Compound  Space group  Functional  Result
Cd6NiPtAu4  I4/mmm  optB88-vdW  volume of the conventional unit cell (Z = 2) 440.8 Å³
Be4AlS5  I-4  r2SCAN  unit cell volume (20 atoms) 303.8 Å³
Sn2CdCa  P4/mmm  revTPSS  volume of the unit cell (4 atoms) 99.34 Å³
HfBaF6  R-3  PBE0  volume of the unit cell (hexagonal axes, 24 atoms) 370.6 Å³